Computed values

1. MoGaAl in P1, no. 1: r2SCAN meta-GGA 3p-projected electron count per Al site in the occupied bands 2.0, EF-referenced center of mass of the occupied Al 3p partial DOS -3.84 eV
2. Na3Bi2ScO6 in C2/m: r2SCAN meta-GGA electron density-of-states effective mass 1.5 m₀, effective density of states in the conduction band at 300 K 4.7e+19 per cm³, energy separation to the next conduction band 2.04 eV, hole mass 1.3 m₀, effective hole mass for density of states calculations 3.3 m₀, effective density of states in the valence band at 300 K 1.5e+20 per cm³